Computed values

crystal, symmetry, theory, result
painite (CaAl9ZrO18B), -, r²SCAN, one-dimensional r.m.s. amplitude of vibration of calcium atoms at 298 K 0.111 Å; one-dimensional r.m.s. amplitude of vibration of aluminum atoms at 298 K 0.056 Å; one-dimensional r.m.s. amplitude of vibration of zirconium atoms at 298 K 0.049 Å; one-dimensional r.m.s. amplitude of vibration of boron atoms at 298 K 0.061 Å; one-dimensional r.m.s. amplitude of vibration of oxygen atoms at 298 K 0.062 Å
MnLiPO4, Cmcm, r2SCAN+U, one-dimensional r.m.s. amplitude of vibration of lithium atoms at 298 K 0.125 Å; one-dimensional r.m.s. amplitude of vibration of manganese atoms at 298 K 0.082 Å; one-dimensional r.m.s. amplitude of vibration of phosphorus atoms at 298 K 0.067 Å; one-dimensional r.m.s. amplitude of vibration of oxygen atoms at 298 K 0.087 Å
AgHg2AlTe4, I-42m, r2SCAN+rVV10, one-dimensional r.m.s. amplitude of vibration of silver atoms at 298 K 0.185 Å; one-dimensional r.m.s. amplitude of vibration of mercury atoms at 298 K 0.192 Å; one-dimensional r.m.s. amplitude of vibration of aluminum atoms at 298 K 0.127 Å; one-dimensional r.m.s. amplitude of vibration of tellurium atoms at 298 K 0.140 Å
cesium vanadium sulfide (CsVS2), C2/c, r2SCAN+rVV10, one-dimensional r.m.s. amplitude of vibration of cesium atoms at 298 K 0.151 Å; one-dimensional r.m.s. amplitude of vibration of vanadium atoms at 298 K 0.116 Å; one-dimensional r.m.s. amplitude of vibration of sulfur atoms at 298 K 0.137 Å
bismuth tin selenide (Bi6SnSe10), R-3m, r2SCAN+rVV10, one-dimensional r.m.s. amplitude of vibration of bismuth atoms at 298 K 0.113 Å; one-dimensional r.m.s. amplitude of vibration of tin atoms at 298 K 0.121 Å; one-dimensional r.m.s. amplitude of vibration of selenium atoms at 298 K 0.105 Å
Ca5GeBr12, C2/m, r2SCAN+rVV10, one-dimensional r.m.s. amplitude of vibration of calcium atoms at 298 K 0.152 Å; one-dimensional r.m.s. amplitude of vibration of germanium atoms at 298 K 0.147 Å; one-dimensional r.m.s. amplitude of vibration of bromine atoms at 298 K 0.153 Å
V2GaC, P63/mmc, r²SCAN, one-dimensional r.m.s. amplitude of vibration of vanadium atoms at 298 K 0.054 Å; one-dimensional r.m.s. amplitude of vibration of gallium atoms at 298 K 0.077 Å; one-dimensional r.m.s. amplitude of vibration of carbon atoms at 298 K 0.060 Å
rubidium potassium beryllium arsenide (Rb2K2BeAs2), R-3m, r2SCAN+rVV10, one-dimensional r.m.s. amplitude of vibration of rubidium atoms at 298 K 0.177 Å; one-dimensional r.m.s. amplitude of vibration of potassium atoms at 298 K 0.194 Å; one-dimensional r.m.s. amplitude of vibration of beryllium atoms at 298 K 0.146 Å; one-dimensional r.m.s. amplitude of vibration of arsenic atoms at 298 K 0.166 Å
tin niobium sulfide (SnNb3S6), P63/mcm, r²SCAN, one-dimensional r.m.s. amplitude of vibration of tin atoms at 298 K 0.116 Å; one-dimensional r.m.s. amplitude of vibration of niobium atoms at 298 K 0.067 Å; one-dimensional r.m.s. amplitude of vibration of sulfur atoms at 298 K 0.077 Å
Mn2Rb3Br2Cl5, I4/mmm, r2SCAN+U+rVV10, one-dimensional r.m.s. amplitude of vibration of rubidium atoms at 298 K 0.157 Å; one-dimensional r.m.s. amplitude of vibration of manganese atoms at 298 K 0.112 Å; one-dimensional r.m.s. amplitude of vibration of bromine atoms at 298 K 0.153 Å; one-dimensional r.m.s. amplitude of vibration of chlorine atoms at 298 K 0.147 Å
hafnium silicide (Hf2Si), I4/mcm, r²SCAN, one-dimensional r.m.s. amplitude of vibration of hafnium atoms at 298 K 0.057 Å; one-dimensional r.m.s. amplitude of vibration of silicon atoms at 298 K 0.063 Å
rock-salt BiTm, -, r2SCAN+rVV10, one-dimensional r.m.s. amplitude of vibration of thulium atoms at 298 K 0.092 Å; one-dimensional r.m.s. amplitude of vibration of bismuth atoms at 298 K 0.084 Å
magnesium indium aluminum sulfide (MgInAlS4), I-4, r²SCAN, one-dimensional r.m.s. amplitude of vibration of magnesium atoms at 298 K 0.118 Å; one-dimensional r.m.s. amplitude of vibration of indium atoms at 298 K 0.109 Å; one-dimensional r.m.s. amplitude of vibration of aluminum atoms at 298 K 0.106 Å; one-dimensional r.m.s. amplitude of vibration of sulfur atoms at 298 K 0.113 Å
yttrium gallium iridium oxide (YGaIrO6), P-31c, r²SCAN, one-dimensional r.m.s. amplitude of vibration of yttrium atoms at 298 K 0.073 Å; one-dimensional r.m.s. amplitude of vibration of gallium atoms at 298 K 0.070 Å; one-dimensional r.m.s. amplitude of vibration of iridium atoms at 298 K 0.057 Å; one-dimensional r.m.s. amplitude of vibration of oxygen atoms at 298 K 0.080 Å
Zr5GaSn3, P63/mcm, r²SCAN, one-dimensional r.m.s. amplitude of vibration of zirconium atoms at 298 K 0.072 Å; one-dimensional r.m.s. amplitude of vibration of gallium atoms at 298 K 0.077 Å; one-dimensional r.m.s. amplitude of vibration of tin atoms at 298 K 0.074 Å
cubic RuBaO3, -, r²SCAN, one-dimensional r.m.s. amplitude of vibration of barium atoms at 298 K 0.070 Å; one-dimensional r.m.s. amplitude of vibration of ruthenium atoms at 298 K 0.049 Å; one-dimensional r.m.s. amplitude of vibration of oxygen atoms at 298 K 0.085 Å
strontium manganese tin oxide (Sr2MnSn2O8), C2/m, r2SCAN+U, one-dimensional r.m.s. amplitude of vibration of strontium atoms at 298 K 0.081 Å; one-dimensional r.m.s. amplitude of vibration of manganese atoms at 298 K 0.063 Å; one-dimensional r.m.s. amplitude of vibration of tin atoms at 298 K 0.065 Å; one-dimensional r.m.s. amplitude of vibration of oxygen atoms at 298 K 0.081 Å
MnBa2TeO6, Fm-3m, r2SCAN+U, one-dimensional r.m.s. amplitude of vibration of barium atoms at 298 K 0.076 Å; one-dimensional r.m.s. amplitude of vibration of manganese atoms at 298 K 0.072 Å; one-dimensional r.m.s. amplitude of vibration of tellurium atoms at 298 K 0.053 Å; one-dimensional r.m.s. amplitude of vibration of oxygen atoms at 298 K 0.089 Å
Cu3TaSe3S, R3m, r²SCAN, one-dimensional r.m.s. amplitude of vibration of copper atoms at 298 K 0.121 Å; one-dimensional r.m.s. amplitude of vibration of tantalum atoms at 298 K 0.080 Å; one-dimensional r.m.s. amplitude of vibration of selenium atoms at 298 K 0.101 Å; one-dimensional r.m.s. amplitude of vibration of sulfur atoms at 298 K 0.101 Å
Ba2TaWO6, Fm-3m, r2SCAN+U, one-dimensional r.m.s. amplitude of vibration of barium atoms at 298 K 0.076 Å; one-dimensional r.m.s. amplitude of vibration of tantalum atoms at 298 K 0.050 Å; one-dimensional r.m.s. amplitude of vibration of tungsten atoms at 298 K 0.048 Å; one-dimensional r.m.s. amplitude of vibration of oxygen atoms at 298 K 0.081 Å
Ga2Ca3Si3O12 garnet, -, r²SCAN, one-dimensional r.m.s. amplitude of vibration of calcium atoms at 298 K 0.071 Å; one-dimensional r.m.s. amplitude of vibration of gallium atoms at 298 K 0.060 Å; one-dimensional r.m.s. amplitude of vibration of silicon atoms at 298 K 0.055 Å; one-dimensional r.m.s. amplitude of vibration of oxygen atoms at 298 K 0.068 Å
magnesium indium aluminum selenide (MgInAlSe4), I-4, r2SCAN+rVV10, one-dimensional r.m.s. amplitude of vibration of magnesium atoms at 298 K 0.125 Å; one-dimensional r.m.s. amplitude of vibration of indium atoms at 298 K 0.115 Å; one-dimensional r.m.s. amplitude of vibration of aluminum atoms at 298 K 0.114 Å; one-dimensional r.m.s. amplitude of vibration of selenium atoms at 298 K 0.117 Å
WCoLaNaO6, P21, r2SCAN+U, one-dimensional r.m.s. amplitude of vibration of sodium atoms at 298 K 0.132 Å; one-dimensional r.m.s. amplitude of vibration of lanthanum atoms at 298 K 0.074 Å; one-dimensional r.m.s. amplitude of vibration of cobalt atoms at 298 K 0.070 Å; one-dimensional r.m.s. amplitude of vibration of tungsten atoms at 298 K 0.060 Å; one-dimensional r.m.s. amplitude of vibration of oxygen atoms at 298 K 0.090 Å
zirconium antimonide (Zr2Sb), I4/mmm, r²SCAN, one-dimensional r.m.s. amplitude of vibration of zirconium atoms at 298 K 0.089 Å; one-dimensional r.m.s. amplitude of vibration of antimony atoms at 298 K 0.079 Å